First-principles data

DFT (r2SCAN) predicts that NaCaSiO4H (P21) (at 300 K) has a frequency ω at which the normalized cumulative κ_L reaches 50% of 72 cm⁻¹ and a frequency ω at which the normalized cumulative κ_L reaches 90% of 251 cm⁻¹.
DFT-PBEsol gives In4GaSb3As2 (R3m) a DOS within ~0.2 eV of E_F of 0.041 states/eV per atom.
DFT (r2SCAN) predicts that ZrTi2Ni2Pd2As4 (Pm) has a resistivity × MFP, worst axis of 172 ×10⁻¹⁶ Ω m².
DFT (r2SCAN) gives In2SeBr2Cl2 (Fmmm) a V/N of 33 Å^3/atom.
r2SCAN+rVV10 gives KLiNp2Te4 (Cmcm) a Li NQCC (absolute value) of 0.046 MHz and a highest ν_NQR(Li) of 0.024 MHz.
DFT (r2SCAN) predicts that IrSrSi2 (Cmcm) has an E_f of -0.7 eV/atom.
DFT-PBEsol gives Ba2SbAs3P2 (P1) an E_f of -0.6 eV/atom.
DFT (r2SCAN) gives Cu3Pt (I4/mmm) a DOS within ~0.2 eV of E_F of 0.267 states/eV per atom, a G_H of 60.82 GPa, a VRH-averaged elastic modulus E of 164.8 GPa, a ΔE relative to Pm-3m of 3.29 meV per atom, a ν_VRH of 0.355 and an isotropic aggregate V_P of 4.603 km s⁻¹.
r2SCAN+U predicts that LiTl3Cr2Cl9 (P-3m1) has an electron density-of-states effective mass of 0.74 mₑ, an effective density of states at the conduction band edge at room temperature of 1.6e+19 cm^-3, a splitting between the lowest CB and the next like-spin CB of 0.15 eV, a ΔE from CBM to opposite-spin CBM of 2.20 eV, a m_h* of 2.8 mₑ and a density of states effective mass of holes of 3.5 mₑ.
r2SCAN+rVV10 gives Fm-3m Al(100) on top of F-43m TaRuSb(110), fit 2 (remark: this method failed a lab check: work of separation) a work of separation of 2.69 J/m2.
DFT (r2SCAN) gives Hf4MoAu3 (P4/mmm) an ω_p of 4.12 eV, a Fermi velocity v_F (rms) of 3.99 ×10⁵ m/s, a ρ_0λ product of 12.2 ×10⁻¹⁶ Ω m², a plasma frequency along the direction where it is lowest of 3.67 eV, a max. plasma freq. of 4.33 eV and an electrical resistivity times electron mean free path (ρ·λ) for transport along the best axis of 11.2 ×10⁻¹⁶ Ω m².
DFT (r2SCAN) gives TaRuSb (F-43m) (at 600 K) a lattice contribution to the thermal conductivity of 11 W/m-K, a k_L (no isotope scattering) of 11 W/m-K, a lattice contribution to the thermal conductivity with 100 nm grains of 7.2 W/m-K, a thermal diffusivity of the lattice of 5.2 mm²/s, a volumetric heat capacity at constant volume of 2.10 MJ/(m³ K) and a C_v-weighted anharmonic phonon linewidth as % of frequency of 1.1.